C6H10EuN3O11P2 (C2/c) was studied in r²SCAN+rVV10, where its K/μ equals 2.17, its longitudinal sound velocity v_L equals 4.54 km/s, its transverse speed of sound equals 2.43 km/s, its Debye sound velocity v_D equals 2.71 km/s, its Debye characteristic temperature equals 369 K and its minimum lattice thermal conductivity equals 1.1 W/mK.

Within r²SCAN, MnZnSb (P2₁/m, No. 11) is found to have an elastic modulus c46 of 1.6 GPa.

Ti₄Co₅Ga (P4/mmm, No. 123) was studied in r²SCAN, where its intraband plasma frequency equals 3.66 eV, its square root of the mean-square Fermi velocity equals 3.80 ×10⁵ m/s, its figure of merit ρ_0λ equals 14.7 ×10⁻¹⁶ Ω m², its ω_p,min equals 2.86 eV, its ħω_p (max) equals 4.01 eV and its product of bulk resistivity and mean free path (ρ_0λ) along the optimal axis equals 12.4 ×10⁻¹⁶ Ω m².

RuCo₃Ag (R3m, No. 160) was studied in PET-OMat-S (machine-learned potential) (remark: without LO-TO splitting), where its ω_max(Γ) equals 266 cm-1.

Ag₂PdF₄ (P2₁/c, No. 14) was studied in r²SCAN, where its energy above the convex hull equals 0.0 meV atom⁻¹, its E_coh equals 3.20 eV atom⁻¹ and its D_calc equals 6.60 g cm⁻³.

F_O in Y₆SeO₁₂ (R3̄, No. 148) (site 18f at 0.03 0.23 0.4, in equilibrium with the phases into which the crystal would decompose) was studied in r²SCAN with HSE06 band edges (remark: further charges may be stable), where its formation energy (charge +1, Fermi level at VBM) equals -1.43 eV.

Within GGA-PBEsol, Sn2BiSbTe5 (P1) (P1 order with 33% unlike pairs) is found to have a formation energy of -0.18 eV atom⁻¹.

Within r²SCAN, Sc₃Sb₂ (Pnma, No. 62) is found to have a formation energy of -0.96 eV atom⁻¹.

a (111)-oriented FeCo₂B surface (Pnma, No. 62) was studied in r²SCAN, where its E_vac − E_F equals 4.48 eV.

Within HSE, sodium hopping between interstitial positions in CdTe (+1 charge state) is found to have an E_mig for 3D diffusion of 0.58 eV.

Mg₇FeSi₄O₁₆ (P1̄, No. 2) (at 600 K) was studied in r²SCAN+U, where its median mean free path of heat-carrying phonons equals 11 nm, its median v_g (heat carriers) equals 4.3 km/s and its κ-weighted median phonon relaxation time equals 2.4 ps.

Within HSE06 with spin–orbit coupling, the junction between AlGaAs (Al fraction 0.8125) and GaPSb (Sb fraction 0.3125) on GaAs(001) is found to have a valence-band offset (Al₀.₈₁₂₅Ga₀.₁₈₇₅As minus GaP₀.₆₈₇₅Sb₀.₃₁₂₅) of -0.636 eV, a calculated energy gap of Al₀.₈₁₂₅Ga₀.₁₈₇₅As of 1.967 eV and a calculated energy gap of GaP₀.₆₈₇₅Sb₀.₃₁₂₅ of 1.456 eV.

Within HSE06 with spin–orbit coupling, AgBiP₂S₆ (P1̄, No. 2) is found to have an intrinsic Seebeck coefficient at 900 K with DOS scattering of -795 μV/K.

Within r²SCAN, Sc₄AuSnN (Cmcm, No. 63) is found to have a Sc 3d PDOS per atom integrated over occupied states of 1.8, an occupied Sc 3d band center relative to the Fermi level of -2.15 eV, an Au 5d PDOS per atom integrated over occupied states of 9.6, an occupied Au 5d band center relative to the Fermi level of -4.99 eV, a Sn 5s PDOS per atom integrated over occupied states of 1.4 and an occupied Sn 5s band center relative to the Fermi level of -7.77 eV.

langasite-type Ba₃Co₃(TeO₆)(PO₄)₂ was studied in r²SCAN+U, where its m_e* (DOS) equals 0.59 m_e, its effective density of states in the conduction band at 300 K equals 1.1e+19 per cm³, its spacing of the two lowest conduction bands in the spin channel of the CBM equals 0.17 eV, its m_dh* equals 16 m_e, its valence-band effective DOS at 300 K equals 1.6e+21 per cm³ and its VB1–VB2 splitting in the spin channel of the VBM equals 0.00 eV.

Mn₅(SO₃)₂(SO₄)(OH)₄·2H₂O (P2₁/m, No. 11) was studied in r²SCAN+U shifted to the HSE06 gap, where its direct-transition absorption onset at α = 1 × 10⁴ cm⁻¹ equals 5.43 eV, its calculated absorption onset energy minus bandgap equals 0.63 eV, its direct-transition absorption onset at α = 10 × 10⁴ cm⁻¹ equals 6.26 eV, its coefficient of direct absorption for 589 nm light equals 0.00 per μm and its ideal PCE at 0.5 μm absorber thickness (direct transitions only) equals 0.0 %.